Simulation summary

Compound  Symmetry  System  Functional  Remark  Result
BaSr7Si16  Pm  -  PBEsol  doubtful  average ε$_∞$ 16.34; direction-averaged n(0) 4.043
CdSiCl6  R-3  -  LDA  -  average ε$_∞$ 4.189; direction-averaged n(0) 2.047; Δn (n$_e$ − n$_o$) 0.071
CsSrF3  R3c  on the lattice of CsBaF3  r2SCAN  -  average ε$_∞$ 2.037; direction-averaged n(0) 1.427; Δn (n$_e$ − n$_o$) 0.000
orthorhombic NbVO$_5$  Ama2, no. 40  biaxially strained by +1.2% in the (001) plane  r2SCAN  -  average ε$_∞$ 3.408; direction-averaged n(0) 1.846